Computed values

Q: What does DFT (r2SCAN) give for VMnGa2 (No. 123)?
A: The nearest neighbours (Ga–Ga) is 2.68 Å, the nearest neighbours (Mn–Mn) is 2.68 Å and the nearest neighbours (V–V) is 2.68 Å.